{"formula": "InTlFr₂F₆", "sg": "#225", "case": "neutral fluorine-site vacancy (VF), F-rich chemical potentials", "xc": "DFT-r2SCAN", "unrelaxed formation energy [eV]": 5.47, "change of net moment [μB]": 1}
{"formula": "BaB₂S₃O₁₃", "sg": "#62", "case": "neutral oxygen-site vacancy (VO), 4c site (0.05, 0.25, 0.96), under O-rich conditions", "xc": "DFT-r2SCAN", "unrelaxed formation energy [eV]": 2.57, "change of net moment [μB]": 0.0}
{"formula": "Ruddlesden-Popper Ti₂Ca₃O₇", "case": "neutral calcium-site vacancy (VCa), 8b site (0.19, 0.24, 0.08), under Ca-rich conditions", "xc": "DFT-r2SCAN", "unrelaxed formation energy [eV]": 10.47, "change of net moment [μB]": 2}
{"formula": "Mo3S4", "sg": "P-1", "case": "neutral Mo vacancy, site 2i at 0.29 0.5 0.01, Mo-rich", "xc": "DFT-r2SCAN", "unrelaxed formation energy [eV]": 0.38, "change of net moment [μB]": 1.3}